## ZrSn3S7Se (P3m1), +3.38% shear strain between [11-20] and [1-100]
r²SCAN+D3(BJ) results
lowest optical phonon frequency at Γ (imaginary shown as negative): 17.95 cm⁻¹

## Sr2PbS4 (P2_1/m)
HSE results
lowest optical phonon frequency at Γ (imaginary shown as negative): -79.65 cm⁻¹

## NiPtAl2 (P4/mmm), on the lattice of RuPtAl2
optPBE-vdW results
lowest optical phonon frequency at Γ (imaginary shown as negative): 80.98 cm⁻¹

## CoSi2 (P4/mmm)
PET-OMat-S (machine-learned potential) results
lowest optical phonon frequency at Γ (imaginary shown as negative): 193.9 cm⁻¹

## Al3Pt (Pm-3m)
HSEsol results
lowest optical phonon frequency at Γ (imaginary shown as negative): 107.0 cm⁻¹

## Fe2Ga2Ge (P-3m1)
GGA-PBEsol results
remark: not the ground state
lowest optical phonon frequency at Γ (imaginary shown as negative): 115.5 cm⁻¹

## hexagonal close-packed Ti, -0.5% uniaxial strain along [11-20]
MEAM (force field) results
lowest optical phonon frequency at Γ (imaginary shown as negative): 169.6 cm⁻¹

## CaNi4O8 (R-3m), -0.5% uniaxial strain along [0001]
PET-OMat-S (machine-learned potential) results
lowest optical phonon frequency at Γ (imaginary shown as negative): 122.7 cm⁻¹